DFT results

With DFT-r2SCAN, we obtain for the anti-La2O3-type Mg3Sb2 (01-11) surface a surface energy of 0.41 J/m2.
Calculations on S4 Si1 Sr2 (space group P21/m, monoclinic) with WC yield a mean electron mass of 0.89 m_e.
Calculations on Ga2 Ir1 Sc5 (space group I4/mcm, tetragonal) with DFT-r2SCAN yield an electrons per atom (filled shells, Sc 3d) of 1.7, a band centre from the Fermi level (filled shells, Sc 3d) of -1.55 eV, an electrons per atom (filled shells, Ir 5d) of 8.1, a band centre from the Fermi level (filled shells, Ir 5d) of -2.61 eV, an electrons per atom (filled shells, Ga 4s) of 1.2 and a band centre from the Fermi level (filled shells, Ga 4s) of -6.49 eV.
Calculations on the (011) surface of SrTiO3 (strontium titanium trioxide) (space group Imma, orthorhombic) (terminated by O (out of SrO2), with Ti beneath, from the bulk band edges) with DFT-r2SCAN yield a surface electron affinity of 5.15 eV. Measurements on SrTiO3 (Pm-3m) find a surface electron affinity of 3.9 eV.
With DFT-r2SCAN, we obtain for F6 Hf1 In1 Na1 (space group P-31c, trigonal) a distance to the next valence band of 0.05 eV.
Calculations on La2 Mn2 Se5 (space group Ima2, orthorhombic) with r2SCAN+rVV10 yield a mean Bader charge (La) of 1.86 e, a mean Bader charge (Mn) of 1.12 e and a mean Bader charge (Se) of -1.19 e.
Calculations on Fe1 O4 Os1 (space group Pnc2, orthorhombic) (couplings: orders-hse06, transition: Néel, kelvin: 300) with HSE06 fit to orders, Monte Carlo (remark: classical, and 1140 K with the quantum factor) yield a Néel temperature by the fit to orders in HSE06 of 734 K.
With HSE06 + SOC, we obtain for Cd2 Cu1 Ga1 S4 (space group Cm, monoclinic) a undoped conductivity over relaxation time (600 K) of 9.5e-05 ×10¹⁸ per Ω m s and a undoped conductivity over relaxation time (900 K) of 0.0067 ×10¹⁸ per Ω m s.
Calculations on Fe9 Hf1 Zr2 (space group R-3m, rhombohedral) with DFT-r2SCAN yield a states at the Fermi level of 0.40 per eV per atom.
Calculations on As1 Cu3 Se4 (space group I-42m, tetragonal) with r2SCAN + SOC (remark: The undoped crystal's own electrons and holes change the coefficient by 10 μV/K or more up to 10²¹ per cm³ at 300 K, up to 10²¹ at 600 K and up to 10²¹ at 900 K, and the second set's often at heavier doping and lower temperature too. Those values hang on the overlap, and on giving electrons and holes the same relaxation time. r2SCAN can close a real gap. HSE06 gives these bands no gap) yield a undoped conductivity over relaxation time (300 K) of 64 ×10¹⁸ per Ω m s, a undoped conductivity over relaxation time (600 K) of 67 ×10¹⁸ per Ω m s and a undoped conductivity over relaxation time (900 K) of 73 ×10¹⁸ per Ω m s.
Calculations on Ca2 Pt1 Rh3 Sb4 (space group P-4m2, tetragonal) with DFT-r2SCAN yield an electrons per atom (filled shells, Rh 4d) of 8.6, a band centre from the Fermi level (filled shells, Rh 4d) of -2.65 eV, an electrons per atom (filled shells, Pt 5d) of 9.2, a band centre from the Fermi level (filled shells, Pt 5d) of -3.68 eV, an electrons per atom (filled shells, Sb 5s) of 1.6 and a band centre from the Fermi level (filled shells, Sb 5s) of -10.24 eV.
With DFT-r2SCAN, we obtain for Mg1 Pb4 S2 Se3 (space group Immm, orthorhombic) (remark: doubtful) a mean electronic relative permittivity of 13.09 and a long-wavelength refractive index (mean over directions) of 3.618.
Calculations on Ce3 Cs4 S8 Y1 (space group R-3m, rhombohedral) with r2SCAN+rVV10 yield a volume of 30.8 Å³/atom.
Calculations on Au1 Rh1 Sr2 (space group P21/m, monoclinic) with DFT-r2SCAN (remark: metallic, and in good metals electrons carry most of the heat) yield a bulk over shear modulus of 2.09, a longitudinal sound speed of 3.13 km/s, a transverse sound speed of 1.70 km/s, a mean sound speed of 1.89 km/s, a Debye temperature of 187 K and a minimum lattice thermal conductivity of 0.40 W/(m K).
With r2SCAN+rVV10, we obtain for Bi1 In1 Te3 (space group P21/m, monoclinic) a mean Bader charge (Bi) of 0.82 e, a mean Bader charge (In) of 0.81 e and a mean Bader charge (Te) of -0.54 e.
With r2SCAN+rVV10, we obtain for Hf2 S6 Zr1 (space group C2/m, monoclinic) a nearest neighbours (Hf–S) of 2.54 Å and a nearest neighbours (Zr–S) of 2.56 Å.